formula & symmetry & system & functional & remark & result & lab value \\
\hline
K$_{2}$CuCl$_{2}$F$_{2}$ & Cmce & - & r²SCAN & - & electron mass (along c) 6.8 m_e; electron mass (along a) 8.4 m_e; electron mass (along b) 12 m_e & - \\
Si$_{2}$SeS$_{3}$ & Cm & - & r2SCAN+rVV10 and r2SCAN & - & electron Frohlich coupling 0.683; electron polaron binding 44 meV; electron polaron mass 0.98 m_e; mean longitudinal polar phonon 64 meV & - \\
TaRh & Pmma & on the lattice of MoRh & GGA-PBEsol & doubtful: differences from other cells or methods may come from unequal k-meshes, smearings or other settings & lowest optical phonon at the zone centre (negative if imaginary) 46.31 cm⁻¹ & - \\
VRu3 & P63/mmc & +5.4% shear strain between [0001] and [11-20] & PET-OMat-S (machine-learned potential) & - & energy relative to the unstrained cell 10.79 meV/atom; shear stress 4.554 GPa & - \\
CaPdAgGe2 & I-4m2 & - & r²SCAN & - & elastic constant (C11) 133 GPa; elastic constant (C12) 44.3 GPa; elastic constant (C13) 75.0 GPa; elastic constant (C33) 140 GPa; elastic constant (C44) 34.4 GPa; elastic constant (C66) 22.2 GPa & - \\
Li$_{2}$AgAl & F-43m & - & r²SCAN & - & interband ε2 (0.5 eV) 33; interband ε2 (0.75 eV) 24; interband ε2 (1 eV) 9.0; interband ε2 (1.25 eV) 4.5; interband ε2 (1.5 eV) 2.7; interband ε2 (2 eV) 1.3 & - \\
Sc$_{2}$CoNiGa & Imm2 & - & r²SCAN & - & states at the Fermi level per eV per atom of its element (Sc 3d) 0.56; states at the Fermi level per eV per atom of its element (Co 3d) 0.73; states at the Fermi level per eV per atom of its element (Ni 3d) 0.35; states at the Fermi level per eV per atom of its element (Ga 4s) 0.035; states at the Fermi level per eV per atom of its element (Ga 4p) 0.47 & - \\
NaLiMnO$_{3}$ & C2/m & - & r2SCAN+U & - & nearest neighbours (Mn–O) 1.91 Å; nearest neighbours (Li–O) 2.03 Å; nearest neighbours (Na–O) 2.26 Å & - \\
Cu$_{2}$CoF$_{6}$ & C2/m & - & r2SCAN+U & - & energy above hull 69 meV/atom; density 4.58 g/cm³ & - \\
karrooite (MgTi2O5) & Cmcm & Cu substituting for Ti, 12.5% Cu & HSE & - & calculated widest gap near the Fermi level 2.000 eV; calculated gap between filled and empty levels 1.620 eV; net spin moment of the cell 1 μB; largest spin moment on one atom 0.731 μB & undoped MgTi2O5 (Cmcm): band gap 3.6 eV (298 K) \\
tetragonal AlInP$_{2}$(112) [zincblende (110)] with a cubic Sc$_{2}$O$_{3}$(110) overlayer & - & - & r2SCAN+rVV10 & - & work of separation 0.85 J/m²; shortest distance across 1.79 Å; interface dipole -1.41 eV & - \\
Hf$_{3}$TiN & Pm-3m & - & r²SCAN & - & nearest neighbours (Hf–N) 2.22 Å; nearest neighbours (Hf–Ti) 3.14 Å & - \\
PbHgZn$_{2}$Te$_{2}$Se$_{2}$ & P1 & - & MACE-MPA-0 (machine-learned potential) & - & energy of formation -0.39 eV per atom & - \\
strontium calcium orthosilicate (SrCaSiO$_{4}$) & P2$_{1}$/m & - & r²SCAN & - & electrons per atom (filled shells, Si 3p) 0.9; band centre from the valence band top (filled shells, Si 3p) -3.45 eV; electrons per atom (filled shells, O 2p) 5.3; band centre from the valence band top (filled shells, O 2p) -1.88 eV & - \\
FrSrSb & P4/nmm & - & r2SCAN+rVV10 & - & calculated least direct gap 1.54 eV; calculated band gap with spin-orbit coupling 1.38 eV; calculated least direct gap with spin-orbit coupling 1.39 eV & - \\
SrBi$_{6}$V$_{4}$O$_{20}$ & P-1 & - & r²SCAN & - & energy above hull 0.0 meV/atom; cohesive energy 5.04 eV/atom; density 6.70 g/cm³; formation energy with spin-orbit coupling -2.014 eV/atom & - \\
SrPd$_{2}$Zn$_{2}$ & I4/mmm & - & r2SCAN+rVV10 & - & volume 19.6 Å³ per atom & - \\
Rb$_{2}$Ta$_{3}$MoO$_{12}$ & R-3m & - & r²SCAN & - & net moment 0.06 μB per atom & - \\
cubic Si(111) with an orthorhombic SrIn$_{2}$O$_{4}$(100) overlayer, fit 2 & - & - & r2SCAN+rVV10 & - & work of separation 3.05 J/m²; shortest distance across 1.63 Å; interface dipole -0.906 eV & - \\
AgPtB & P-6m2 & (2+2) SL & HISS & - & density of states within about 0.4 eV of the Fermi level 0.198 states/eV per atom & - \\
RhPtSn4 & P4/mmm & - & r²SCAN & - & elastic constant (C11) 158 GPa; elastic constant (C12) 87.2 GPa; elastic constant (C13) 85.0 GPa; elastic constant (C33) 160 GPa; elastic constant (C44) 36.6 GPa; elastic constant (C66) 37.2 GPa & - \\
MgRh$_{3}$B$_{2}$ & P6/mmm & - & r²SCAN & - & plasma frequency 4.40 eV; rms Fermi velocity 7.39 ×10⁵ m/s; resistivity times mean free path 19.0 ×10⁻¹⁶ Ω m²; lowest plasma frequency 4.11 eV; highest plasma frequency 4.94 eV; resistivity times mean free path along best axis 15.7 ×10⁻¹⁶ Ω m² & - \\
Hf4Co3Ni & R-3m & - & r²SCAN & - & states at Fermi level with spin-orbit coupling 0.56 per eV per atom; cohesive energy with spin-orbit coupling 5.71 eV/atom & - \\
rutile-type magnesium dihydride & - & T/K = 300 & r²SCAN & - & cubic forces at classical thermal displacements percent of harmonic 20; four phonon percent of heat carrying phonons scattering 5; tunnelling percent of conductivity 0.00 & - \\